First-principles data

LuCoIrGe2 [I-4m2] was studied in r2SCAN, where its unit cell volume equals 162.0 Å³ and its number of formula units Z equals 2. CoCu2In2 [P3m1] was studied in r2SCAN (remark: doubtful), where its unit cell volume equals 82.00 Å³ and its number of formula units Z equals 1. Within LDA, δ-tungsten mononitride [#187] is found to have a unit cell volume of 19.68 Å³, a number of atoms in the cell of 2 and a volume per atom of 9.841 Å³. Within r2SCAN, orthorhombic La₂Ge₉ [#59] is found to have a unit cell volume (Z = 2) of 492.8 Å³ and a volume per atom of 22.40 Å³. monoclinic Ga₂Se₅ [#12] was studied in SCAN+rVV10, where its unit cell volume equals 349.9 Å³ and its number of atoms in the cell equals 14. cubic BaPO₃ [#225] was studied in PBEsol, where its unit cell volume equals 474.5 Å³ and its number of formula units Z equals 8. monoclinic Ta₅TiN₃ [#8] was studied in MACE-MPA-0 (machine-learned potential), where its unit cell volume equals 240.1 Å³ and its number of atoms in the cell equals 18. Within r2SCAN, cubic RbNa₂Bi [#225] (remark: doubtful: two programs disagree under PBEsol) is found to have a unit cell volume of 512.5 Å³ and a number of formula units Z of 4. Within r2SCAN, BaSrZr2O6 [R3m] is found to have a unit cell volume (hexagonal axes) of 437.6 Å³ and a number of atoms in the cell of 30. orthorhombic perovskite terbium scandate was studied in revPBE+D3, where its unit cell volume (Z = 4) equals 246.6 Å³. Within PBEsol, hexagonal HfZr₂NbN₄ [#187] is found to have a unit cell volume of 90.58 Å³ and a number of atoms in the cell of 8. PbGe3SSe3 [Cm] was studied in HISS, where its unit cell volume (16 atoms) equals 394.8 Å³. Ti2MoN3 [I4/mmm] was studied in LAK, where its unit cell volume (Z = 2) equals 120.1 Å³. Within PBEsol, rhombohedral Cd₄ZnSe₅ [#166] is found to have a unit cell volume (hexagonal axes) of 646.0 Å³ and a number of formula units Z of 3. monoclinic MoReS₂Te₂ [#6] was studied in PBE+D3(BJ), where its unit cell volume (Z = 2) equals 249.1 Å³. Within r2SCAN+rVV10, triclinic C₂₀H₁₄N₄O₄ [#2] is found to have a unit cell volume of 411.2 Å³, a number of formula units Z of 1 and a volume per atom of 9.790 Å³. NaSrCo2F7 [Imma] was studied in r2SCAN, where its unit cell volume (Z = 4) equals 584.8 Å³. Within SevenNet-0 (machine-learned potential), SrAg2Se2 [P-3m1] is found to have a unit cell volume (Z = 1) of 126.4 Å³. AlGa2BN4 [Amm2] was studied in PET-MAD-S 1.6+D3(BJ) (machine-learned potential), where its unit cell volume (16 atoms) equals 153.3 Å³ and its volume per atom equals 9.581 Å³. tetragonal CsCuCdSe₂ [#119] was studied in r2SCAN+rVV10, where its unit cell volume (10 atoms) equals 265.3 Å³ and its volume per atom equals 26.53 Å³. monoclinic Ge₂STe [#6] was studied in rev-vdW-DF2, where its unit cell volume equals 205.8 Å³ and its number of atoms in the cell equals 8. monoclinic La₂Ce₃N₆ [#12] was studied in r2SCAN, where its unit cell volume (22 atoms) equals 407.2 Å³. Within r2SCAN+rVV10, rhombohedral K₃AgS₂ [#167] is found to have a unit cell volume (hexagonal axes, Z = 6) of 1117 Å³. Within r2SCAN, monoclinic Ga₃AlAs₂Sb₂ [#8] is found to have a unit cell volume (16 atoms) of 412.9 Å³. Within r2SCAN+D3(BJ), trigonal NbWS₃Se [#156] is found to have a unit cell volume (Z = 1) of 115.8 Å³. Within MACE-MPA-0 (machine-learned potential), monoclinic SrSnHgO₂Cl₂ [#8] is found to have a unit cell volume (14 atoms) of 313.9 Å³ and a volume per atom of 22.42 Å³. Within r2SCAN, Tl2GeTe3 [Pnma] is found to have a unit cell volume (Z = 8) of 1627 Å³. Within r2SCAN, orthorhombic CsRbCdSiSe₄ [#29] is found to have a unit cell volume (64 atoms) of 2076 Å³. Within r2SCAN, tetragonal TaNi₆Sn [#123] is found to have a unit cell volume of 98.24 Å³, a number of atoms in the cell of 8 and a volume per atom of 12.28 Å³. rhombohedral Al₅P₃Sb₂ [#160] was studied in WC, where its unit cell volume (hexagonal axes, 30 atoms) equals 722.0 Å³ and its volume per atom equals 24.07 Å³. tetragonal Mn₂Sc₂S₅ [#115] was studied in r2SCAN+rVV10, where its unit cell volume equals 1506 Å³ and its number of formula units Z equals 8. Within r2SCAN+SOC, Lu2ZnSi2 [Immm] is found to have a unit cell volume of 187.1 Å³, a number of formula units Z of 2 and a volume per atom of 18.71 Å³.